According to the bands' velocities (r2SCAN, with PBEsol's spin-orbit correction), Rh6Sn3B2Bi2 (space group P-62m, #189) has a plasma energy in r2SCAN of 2.50 eV. At the DFT-r2SCAN level, Hf5N4 (space group P-3m1) shows a plasma energy in r2SCAN of 4.82 eV, a resistivity at 300 K of a square wire 8 nm wide in r2SCAN of 39.7 μΩ cm, a phonon-limited resistivity at 77 K by Ziman's formula in r2SCAN of 4.98 μΩ cm, a Drude lifetime of the electrons at 300 K in r2SCAN of 5.9 fs, a rise of the phonon-limited resistivity with temperature at 300 K in r2SCAN of 0.404 % per K and a ratio of the highest to the lowest resistivity by direction of 1.61. At the DFT-r2SCAN level, ordered TiGe0.75Si0.25 (space group P2_1/m, #11) shows a plasma energy in r2SCAN of 2.02 eV, a resistivity at 300 K of a square wire 8 nm wide in r2SCAN of 72.8 μΩ cm, a phonon-limited resistivity at 77 K by Ziman's formula in r2SCAN of 3.17 μΩ cm, a Drude lifetime of the electrons at 300 K in r2SCAN of 38.6 fs, a rise of the phonon-limited resistivity with temperature at 300 K in r2SCAN of 0.394 % per K and a ratio of the highest to the lowest resistivity by direction in r2SCAN of 1.09. At the DFT-r2SCAN level, Ca (space group I4/mmm, #139) shows a plasma energy in r2SCAN of 4.88 eV, a resistivity at 300 K of a square wire 8 nm wide in r2SCAN of 26.6 μΩ cm, a phonon-limited resistivity at 77 K by Ziman's formula in r2SCAN of 1.96 μΩ cm, a Drude lifetime of the electrons at 300 K in r2SCAN of 22.6 fs, a rise of the phonon-limited resistivity with temperature at 300 K in r2SCAN of 0.343 % per K and a ratio of the highest to the lowest resistivity by direction in r2SCAN of 1.02. According to DFT-r2SCAN, Pt2In3 (space group P-3m1, #164) has a plasma energy in r2SCAN of 5.40 eV, a resistivity at 300 K of a square wire 8 nm wide in r2SCAN of 23.7 μΩ cm, a phonon-limited resistivity at 77 K by Ziman's formula in r2SCAN of 1.90 μΩ cm, a Drude lifetime of the electrons at 300 K in r2SCAN of 18.4 fs, a rise of the phonon-limited resistivity with temperature at 300 K in r2SCAN of 0.344 % per K and a ratio of the highest to the lowest resistivity by direction in r2SCAN of 1.86. According to the bands' velocities (r2SCAN, with PBEsol's spin-orbit correction), ZrTa3C4 (space group I4/mmm, #139) has a plasma energy in r2SCAN of 6.96 eV.